Computed values

formula & symmetry & theory & remark & result \\
\hline
B1 hafnium carbide & - & DFT (r2SCAN) & - & volume of the unit cell 99.93 Å³; number of formula units Z 4 \\
ZnAl2B2ON4 & P21 & DFT (r2SCAN) & - & cell volume (20 atoms) 190.4 Å³ \\
gamma-Ge3N4 & Fd-3m & PBEsol+D3 & - & cell volume (Z = 8) 556.3 Å³ \\
VCu4 & C2/m & PET-OMat-S (machine-learned potential) & not the ground state & volume of the unit cell 122.5 Å³; number of atoms in the cell 10 \\
RbLiCl2 & P4/nmm & DFT (r2SCAN) & - & cell volume V 208.1 Å³; number of atoms in the cell 8 \\
NbTe$_{2}$I$_{2}$ & No. 12 & optB86b-vdW & - & unit cell volume (Z = 4) 650.8 Å³ \\
La2ZnGa3Al4 & P-4m2 & vdW-DF3-opt1 & - & conventional cell volume (Z = 1) 198.9 Å³ \\
In$_{5}$Cr$_{3}$O$_{12}$ (indium chromium oxide) & No. 199 & r²SCAN+U & - & conventional cell volume (80 atoms) 948.8 Å³ \\
LuYO$_{2}$ (lutetium yttrium oxide) & No. 166 & DFT (r2SCAN) & - & cell volume V (hexagonal axes, Z = 3) 210.2 Å³; volume per atom 17.52 Å³ \\
SrCu$_{2}$O$_{2}$ (strontium copper oxide) & No. 141 & r²SCANh & - & volume of the conventional unit cell (Z = 4) 291.0 Å³ \\
V-Mn compound V$_{11}$Mn & No. 71 & optPBE-vdW & - & unit cell volume (Z = 2) 315.8 Å³ \\
TaSn$_{2}$VTe$_{7}$Se & No. 6 & rev-vdW-DF2 & - & volume of the conventional unit cell (12 atoms) 341.8 Å³; volume per atom 28.48 Å³ \\
BaTiRhP2 & F222 & r²SCAN+SOC & - & cell volume (20 atoms) 416.6 Å³; volume per atom 20.83 Å³ \\
SnZn$_{4}$GeSi$_{2}$N$_{8}$ & No. 1 & PET-OMAD-S (machine-learned potential) & - & unit cell volume 180.3 Å³; number of atoms in the cell 16 \\
CrNbO4 & Pnc2 & r²SCAN+rVV10 & - & unit-cell volume 127.4 Å³; number of atoms in the cell 12 \\
Ti-Co-Cu-Sn compound TiCoCuSn & No. 216 & vdW-DF2 & - & unit cell volume (Z = 4) 250.0 Å³; volume per atom 15.62 Å³ \\
RbLiZnS$_{2}$ (rubidium lithium zinc sulfide) & No. 119 & MACE-MPA-0 (machine-learned potential) & - & cell volume V (Z = 2) 227.0 Å³; volume per atom 22.70 Å³ \\
calcite-type indium borate & No. 167 & hybrid DFT (HSE06) & - & cell volume (hexagonal axes) 314.4 Å³; number of formula units Z 6; volume per atom 10.48 Å³ \\
Rb$_{2}$KFeF$_{6}$ (rubidium potassium iron fluoride) & No. 87 & r²SCAN+U & - & volume of the conventional unit cell 347.6 Å³; number of atoms in the cell 20 \\
InAgRbCsCl$_{6}$ & No. 216 & PBE+D3(BJ) & - & conventional cell volume 1142 Å³; number of formula units Z 4 \\
AuGaS$_{2}$ (gold gallium sulfide) & No. 72 & HSE06+D3 & - & unit cell volume 354.8 Å³; number of atoms in the cell 16 \\
Zr$_{3}$Pt$_{2}$Se$_{10}$ (zirconium platinum selenide) & No. 12 & PET-MAD-S 1.6+D3(BJ) (machine-learned potential) & - & unit cell volume 721.4 Å³; number of formula units Z 2; volume per atom 24.05 Å³ \\
TiSi3C4 & P-4m2 & DFT (LDA) & - & volume of the conventional unit cell (8 atoms) 85.98 Å³ \\
low-cristobalite gallium phosphate & - & DFT (r2SCAN) & - & volume of the unit cell 335.0 Å³; number of atoms in the cell 24; volume per atom 13.96 Å³ \\